Task: estimate the r²SCAN result for MgAg₄Zn₄ in I4/mmm.
Answer: G 24.4 GPa, Young's modulus 67.3 GPa, Poisson's ratio ν 0.38, D_calc 8.30 g/cc, bulk modulus B 93.3 GPa and universal elastic anisotropy index 5.2

Task: estimate the HSE06 result for K₄PuO₆ in R-3c.
Answer: theoretical min. direct gap 2.33 eV

Task: estimate the r²SCAN result for Na₂ZrGeS₅ in Cmc2₁.
Answer: ΔE_hull 48 meV per atom, crystal binding energy relative to isolated atoms 4.17 eV per atom and D_calc 3.01 g/cc

Task: estimate the r²SCAN result for YNbRh₂Sb₂ in Pmn2₁.
Answer: high-frequency dielectric constant 16.8, ionic permittivity 6.47, refractive index 4.09, birefringence δ 0.032, R (below E_g) 0.369 and clamped-ion polarisability 25.5 Å³ per formula unit

Task: estimate the r2SCAN+rVV10 result for Pm-3m MgAu(110) on C2/c Y2SiO5(20-1) (remark: this method failed a lab check: work of separation).
Answer: work per unit area to separate the interface into two free surfaces 1.16 J/m2

Q: What does r2SCAN+U give for Ti5O9 in P-1?
A: The C24 is -15.0 GPa, the C25 is -7.1 GPa, the C26 is 1.1 GPa, the C34 is -3.5 GPa, the C35 is 3.3 GPa and the C36 is -16.7 GPa.

Q: What does r2SCAN+rVV10 give for the (0 0 1) surface of NbSbF₁₀ in P-1 (F termination above F, from the bulk band edges)?
A: The surface electron affinity is 5.7 eV.

Q: What does r2SCAN+SOC give for MgPtAu₂O₄ in P2/m (remark: The undoped crystal's own electrons and holes change the coefficient by 10 μV/K or more up to 10¹⁹ per cm³ at 300 K, up to 10¹⁹ at 600 K and up to 10²⁰ at 900 K, and the second set's often at heavier doping and lower temperature too. Those values hang on the gap, and on giving electrons and holes the same relaxation time. r2SCAN usually makes a gap too narrow. HSE06 gives these bands a gap of 0.75 eV)?
A: The intrinsic carrier density at 300 K is 2.5e+18 cm^-3, the intrinsic carrier density at 600 K is 2e+19 cm^-3 and the intrinsic carrier density at 900 K is 5.9e+19 cm^-3.

Task: estimate the r²SCAN result for CuAg₂Au₉ in P4/mmm.
Answer: theoretical SOC-corrected band gap 0.00 eV

Q: What does r2SCAN+U give for Mg₃Cr₃O₈ in R-3m?
A: The volume dependence of the magnetic moment, ∂ln m/∂ln V is 0.25 and the bulk modulus B is 178 GPa.

Q: What does r2SCAN+rVV10 give for P42/mnm IrO2(110) on Fm-3m LiBr(100) (remark: this method failed a lab check: work of separation)?
A: The work per unit area to separate the interface into two free surfaces is 1.07 J/m2.

Q: What does r²SCAN give for Ca₃Hf₂NbN₆ in C2/m?
A: The 5d orbital population per Hf atom (occupied states) is 2.1, the band center ε_5d − E_F of occupied Hf states is -4.54 eV, the 4d orbital population per Nb atom (occupied states) is 3.0, the band center ε_4d − E_F of occupied Nb states is -4.78 eV, the 2p orbital population per N atom (occupied states) is 4.4 and the band center ε_2p − E_F of occupied N states is -4.06 eV.

Q: What does r2SCAN with HSE06 band edges give for a Sbᵢ center in lithium orthoantimonate (Li₃SbO₄) in P2/c (in the growth that favours it most) (remark: further charges may be stable)?
A: The defect formation energy of the +5 charge state for E_F at the valence band edge is -9.32 eV, the defect formation energy of the +4 charge state for E_F at the valence band edge is -6.94 eV, the defect formation energy of the +3 charge state for E_F at the valence band edge is -5.13 eV and the defect formation energy of the +1 charge state for E_F at the valence band edge is 3.29 eV.

Q: What does r²SCAN give for BaLa₄Au₅ in P4/mmm?
A: The Re(ε) at 633 nm is -6.9 and the absorptive part ε_2 of the complex permittivity for 633 nm light is 16.

Task: estimate the r2SCAN+rVV10 result for Y₃Se₂S in Immm.
Answer: total magnetic moment per atom 0.0 μB/atom

Task: estimate the r²SCAN result for CeMnGe in P4/nmm.
Answer: average volume per atom 22 Å^3/atom

Q: What does r²SCAN give for IrCu₇ in Fm-3m (remark: metallic, and in good metals electrons carry most of the heat)?
A: The electronic thermal conductivity LσT at 300 K (Wiedemann–Franz) is 98 W/(m K), the bulk modulus divided by modulus of rigidity is 3.03, the v_l is 4.92 km s⁻¹, the transverse sound velocity is 2.35 km s⁻¹, the average speed of sound is 2.65 km s⁻¹, the Debye temperature (Θ_D) is 345 K and the κ_L,min is 1.0 W/(m K).

Task: estimate the r2SCAN with HSE06 band edges result for N on O's site in Sc6TeO12 in R-3 (site 18f at 0.03 0.19 0.88, in the growth that favours it most) (remark: further charges may be stable).
Answer: defect formation energy of the +2 charge state for E_F at the valence band edge 0.53 eV, defect formation energy of the +1 charge state for E_F at the valence band edge 2.45 eV, defect formation energy of the 0 charge state for E_F at the valence band edge 4.18 eV and defect formation energy of the -1 charge state for E_F at the valence band edge 6.28 eV

Task: estimate the HSE06 result for Rb3LiPu2O9 in P-3m1.
Answer: theoretical min. direct gap 2.70 eV

Q: What does r²SCAN give for Sr₅LaAg₆ in Immm?
A: The Re(ε) at 633 nm is -1.9 and the absorptive part ε_2 of the complex permittivity for 633 nm light is 7.7.

Task: estimate the r2SCAN+rVV10 result for RbRaVS₄ in P2₁/m.
Answer: theoretical min. direct gap 1.90 eV and theoretical SOC-corrected band gap 1.82 eV

Task: estimate the HSE06 result for Ba on Al's site in amorphous Al2O3 (remark: this method failed its lab check; a learned potential made the glass; the carrier often lies away from the defect).
Answer: σ[ε(0/-1)] over sites, level referenced to the VBM 0.14 eV

Q: What does r²SCAN give for Rb₃SiH₇ in P4/mbm?
A: The ΔE_hull is 10 meV per atom, the crystal binding energy relative to isolated atoms is 2.36 eV per atom and the D_calc is 2.77 g/cc.

Task: estimate the r²SCAN result for Ba6IrSb in R3 (remark: the magnetic order is undecided).
Answer: maximum local moment m_max 0.06 μB, saturation magnetic polarisation J_s 0.04 T and magnitude of the spin polarization at the Fermi level 9 %

Q: What does r2SCAN+rVV10 give for Cs3K2SnP3 in P21/c?
A: The formation energy from the elements is -0.5 eV per atom.

Q: What does PET-MAD corrected by r2SCAN+U, by classical dynamics give for RbSrBiF₆ in Cm (element: F, temperature: 800, vacancies: 0)?
A: The log₁₀ D*_F (800 K, perfect crystal, MD with DFT-corrected potential, value or upper limit) is -5.41 cm²/s, the logarithm of the fluorine ion conductivity (or its upper limit) in the pristine crystal at 800 K is -0.32 log₁₀ of S/cm and the activation energy of fluorine self-diffusion in the defect-free crystal from molecular dynamics with a DFT-corrected interatomic potential is 0.50 eV.

Q: What does HSE06+D3(BJ) give for HgSbAs in C2/m (remark: doubtful: it includes the strain energy of another functional's geometry)?
A: The formation energy from the elements is 0.1 eV per atom.

Q: What does PBEsol give for monoclinic lanthanum tantalate?
A: The formation energy from the elements is -3.3 eV per atom.

Task: estimate the r²SCAN result for HfRh₃Si₂ in C2/m.
Answer: product of resistivity and electron mean free path along the least favourable axis 45.7 ×10⁻¹⁶ Ω m²

Q: What does r2SCAN+rVV10 shifted to the HSE06 gap give for C₃₂H₃₀N₁₀O₄S₂ in P-1?
A: The refractive index n (λ → ∞) is 1.84, the high-frequency dielectric constant is 3.38, the real refractive index (589 nm) is 1.92, the long-wavelength birefringence is 0.304, the double refraction for 589 nm light is 0.376 and the V-number is 13.

Task: estimate the HSE12s result for Pt₂AgAuGa₄ in Pm.
Answer: density of states within about 0.2 eV of the Fermi energy 0.216 states/eV per atom

Q: What does r2SCAN+SOC give for LaNi₃Pt₂ in P6/mmm?
A: The spin magnetisation is 0.23 T.